1. Li6InSn8Br24 (lithium indium tin bromide) (C2): HSEsol volume of the conventional unit cell 4939 Å³, number of atoms in the cell 156
2. orthopyroxene manganese metagermanate: MS2 volume of the conventional unit cell 977.6 Å³, number of atoms in the cell 80, volume per atom 12.22 Å³
3. potassium triiodide (KI3) (I-4m2): PBE volume of the conventional unit cell 456.5 Å³, number of atoms in the cell 8, volume per atom 57.06 Å³
4. Pb6SSe2Te3 (C2/m): PBEsol volume of the conventional unit cell (24 atoms) 727.3 Å³
5. C4H4FN3O (P21/c): rVV10 volume of the conventional unit cell (Z = 4) 484.8 Å³
6. Rb2Ca2W3O12 (rubidium calcium tungsten oxide) (P212121): r2SCAN volume of the conventional unit cell (Z = 4) 1404 Å³
7. InGaN2 (R3m): PET-MAD-S 1.6 (machine-learned potential) volume of the conventional unit cell (hexagonal axes) 323.0 Å³, number of atoms in the cell 24, volume per atom 13.46 Å³
8. Cu-In-Au-Sn compound CuIn4AuSn4 (C2): PBEsol volume of the conventional unit cell (20 atoms) 472.7 Å³
9. Ag4Ta7NbF48 (silver tantalum niobium fluoride) (P1): r2SCAN+D4 volume of the conventional unit cell 867.0 Å³, number of formula units Z 1
10. TbAg3Te3 (terbium silver telluride) (R-3): r2SCAN+rVV10 volume of the conventional unit cell (hexagonal axes, 42 atoms) 1137 Å³
11. C40 chromium disilicide: PBEsol volume of the conventional unit cell 104.2 Å³, number of formula units Z 3
12. SrZn (Cmcm): SG4 volume of the conventional unit cell 243.9 Å³, number of formula units Z 4
13. LiCrHB2O6 (C2/c): r2SCAN+U volume of the conventional unit cell 323.0 Å³, number of formula units Z 4, volume per atom 7.340 Å³
14. AgBi8Sc7(BO3)16 (P1): r2SCANh volume of the conventional unit cell (Z = 1) 914.4 Å³
15. Sn3GeO8 (Immm): r2SCAN volume of the conventional unit cell 273.1 Å³, number of atoms in the cell 24
16. Mg-Al compound MgAl (Fd-3m): PET-OMat-S (machine-learned potential) volume of the conventional unit cell 311.6 Å³, number of atoms in the cell 16
17. YCu2Si2 (yttrium copper silicide) (I4/mmm): r2SCAN volume of the conventional unit cell 155.9 Å³, number of formula units Z 2
18. calcium metastannate (CaSnO3) (C2/m): rigid-ion Morse (force field) volume of the conventional unit cell 273.4 Å³, number of formula units Z 4
19. Cd2TiSnO6 (cadmium titanium tin oxide) (R3): PBE volume of the conventional unit cell (hexagonal axes) 386.5 Å³, number of atoms in the cell 30
20. W-Au compound WAu4 (I4/mmm): r2SCAN volume of the conventional unit cell 170.1 Å³, number of atoms in the cell 10
21. CuAgGa4As2Te4 (C222): rVV10 volume of the conventional unit cell 680.4 Å³, number of formula units Z 2, volume per atom 28.35 Å³
22. TiCrN2 (titanium chromium nitride) (P4/mmm): optB86b-vdW volume of the conventional unit cell 36.53 Å³, number of atoms in the cell 4
23. Al3NO3 (R-3m): PBE volume of the conventional unit cell (hexagonal axes) 391.2 Å³, number of atoms in the cell 42
24. YLuCo6B4 (yttrium lutetium cobalt boride) (P6/mmm): LDA volume of the conventional unit cell 121.9 Å³, number of formula units Z 1